Calculated properties

Calculations on a-Ge0.24As0.3Se0.2S0.26 with r2SCAN+rVV10 (remark: a learned potential made the glass; its conductivities tend to be high) yield a k_min(300 K) in the Cahill-Pohl model of 0.34 W m⁻¹ K⁻¹, a high-temperature minimum thermal conductivity (Cahill model) of 0.35 W m⁻¹ K⁻¹, a longitudinal sound velocity of 2.66 km s⁻¹ and a shear-wave velocity V_S of 1.49 km s⁻¹. Calculations on a-Ti0.3Ga0.29Ge0.21Si0.2O1.855 with r2SCAN+rVV10 (remark: a learned potential made the glass) yield a k_min(300 K) in the Cahill-Pohl model of 0.96 W m⁻¹ K⁻¹, a high-temperature minimum thermal conductivity (Cahill model) of 1.1 W m⁻¹ K⁻¹, a longitudinal sound velocity of 5.10 km s⁻¹ and a shear-wave velocity V_S of 2.88 km s⁻¹. With r2SCAN+rVV10, we obtain for amorphous Nb35Ta24Ti16Te25 oxide (remark: a learned potential made the glass) a k_min(300 K) in the Cahill-Pohl model of 0.78 W m⁻¹ K⁻¹, a high-temperature minimum thermal conductivity (Cahill model) of 0.84 W m⁻¹ K⁻¹, a longitudinal sound velocity of 4.11 km s⁻¹ and a shear-wave velocity V_S of 2.36 km s⁻¹. With r2SCAN+rVV10, we obtain for amorphous Si66Zn34 oxide (remark: a learned potential made the glass) a k_min(300 K) in the Cahill-Pohl model of 0.92 W m⁻¹ K⁻¹, a high-temperature minimum thermal conductivity (Cahill model) of 1.0 W m⁻¹ K⁻¹, a longitudinal sound velocity of 4.91 km s⁻¹ and a shear-wave velocity V_S of 2.90 km s⁻¹. With r2SCAN+rVV10, we obtain for a-Al0.64Sr0.27Si0.09O1.41 (remark: a learned potential made the glass) a k_min(300 K) in the Cahill-Pohl model of 1.0 W m⁻¹ K⁻¹, a high-temperature minimum thermal conductivity (Cahill model) of 1.2 W m⁻¹ K⁻¹, a longitudinal sound velocity of 5.88 km s⁻¹ and a shear-wave velocity V_S of 3.23 km s⁻¹. Calculations on amorphous As5Te58Se37 with r2SCAN+rVV10 (remark: a learned potential made the glass; its conductivities tend to be high) yield a k_min(300 K) in the Cahill-Pohl model of 0.23 W m⁻¹ K⁻¹, a high-temperature minimum thermal conductivity (Cahill model) of 0.23 W m⁻¹ K⁻¹, a longitudinal sound velocity of 2.12 km s⁻¹ and a shear-wave velocity V_S of 1.13 km s⁻¹. With r2SCAN+rVV10, we obtain for amorphous Hf71Ta12Al10Zr7 oxide (remark: a learned potential made the glass) a k_min(300 K) in the Cahill-Pohl model of 0.92 W m⁻¹ K⁻¹, a high-temperature minimum thermal conductivity (Cahill model) of 1.0 W m⁻¹ K⁻¹, a longitudinal sound velocity of 4.72 km s⁻¹ and a shear-wave velocity V_S of 2.53 km s⁻¹. With r2SCAN+rVV10, we obtain for a-In0.12Ge0.16Se0.72 (remark: a learned potential made the glass; its conductivities tend to be high) a k_min(300 K) in the Cahill-Pohl model of 0.28 W m⁻¹ K⁻¹, a high-temperature minimum thermal conductivity (Cahill model) of 0.28 W m⁻¹ K⁻¹, a longitudinal sound velocity of 2.30 km s⁻¹ and a shear-wave velocity V_S of 1.26 km s⁻¹. With r2SCAN+rVV10, we obtain for a-Sb0.42Te0.58 (remark: a learned potential made the glass; its conductivities tend to be high) a k_min(300 K) in the Cahill-Pohl model of 0.23 W m⁻¹ K⁻¹, a high-temperature minimum thermal conductivity (Cahill model) of 0.23 W m⁻¹ K⁻¹, a longitudinal sound velocity of 2.17 km s⁻¹ and a shear-wave velocity V_S of 1.15 km s⁻¹. Calculations on amorphous Al46Ba20Mg19Si15 oxynitride with 16% N with r2SCAN+rVV10 (remark: a learned potential made the glass) yield a k_min(300 K) in the Cahill-Pohl model of 1.1 W m⁻¹ K⁻¹, a high-temperature minimum thermal conductivity (Cahill model) of 1.2 W m⁻¹ K⁻¹, a longitudinal sound velocity of 5.98 km s⁻¹ and a shear-wave velocity V_S of 3.29 km s⁻¹. With r2SCAN+rVV10, we obtain for a-Zr0.69Nb0.21Ge0.05Te0.05O2.105 (remark: a learned potential made the glass) a k_min(300 K) in the Cahill-Pohl model of 1.0 W m⁻¹ K⁻¹, a high-temperature minimum thermal conductivity (Cahill model) of 1.2 W m⁻¹ K⁻¹, a longitudinal sound velocity of 5.60 km s⁻¹ and a shear-wave velocity V_S of 3.00 km s⁻¹. Calculations on a-In0.59Sn0.41O1.71 with r2SCAN+rVV10 (remark: a learned potential made the glass) yield a k_min(300 K) in the Cahill-Pohl model of 0.91 W m⁻¹ K⁻¹, a high-temperature minimum thermal conductivity (Cahill model) of 1.0 W m⁻¹ K⁻¹, a longitudinal sound velocity of 5.08 km s⁻¹ and a shear-wave velocity V_S of 2.55 km s⁻¹. With r2SCAN+rVV10, we obtain for a-Si0.89Ca0.11O1.89 (remark: a learned potential made the glass) a k_min(300 K) in the Cahill-Pohl model of 1.0 W m⁻¹ K⁻¹, a high-temperature minimum thermal conductivity (Cahill model) of 1.2 W m⁻¹ K⁻¹, a longitudinal sound velocity of 5.60 km s⁻¹ and a shear-wave velocity V_S of 3.35 km s⁻¹. Calculations on a-Ge0.29Se0.71 with r2SCAN+rVV10 (remark: a learned potential made the glass; its conductivities tend to be high) yield a k_min(300 K) in the Cahill-Pohl model of 0.24 W m⁻¹ K⁻¹, a high-temperature minimum thermal conductivity (Cahill model) of 0.24 W m⁻¹ K⁻¹, a longitudinal sound velocity of 2.07 km s⁻¹ and a shear-wave velocity V_S of 1.14 km s⁻¹. With r2SCAN+rVV10, we obtain for amorphous Al75Hf10Zr10Si5 oxide (remark: a learned potential made the glass) a k_min(300 K) in the Cahill-Pohl model of 1.3 W m⁻¹ K⁻¹, a high-temperature minimum thermal conductivity (Cahill model) of 1.6 W m⁻¹ K⁻¹, a longitudinal sound velocity of 6.90 km s⁻¹ and a shear-wave velocity V_S of 3.72 km s⁻¹. Calculations on a-Si0.8Zr0.2O2 with r2SCAN+rVV10 (remark: a learned potential made the glass; the cells have voids) yield a k_min(300 K) in the Cahill-Pohl model of 0.91 W m⁻¹ K⁻¹, a high-temperature minimum thermal conductivity (Cahill model) of 1.0 W m⁻¹ K⁻¹, a longitudinal sound velocity of 5.12 km s⁻¹ and a shear-wave velocity V_S of 2.97 km s⁻¹.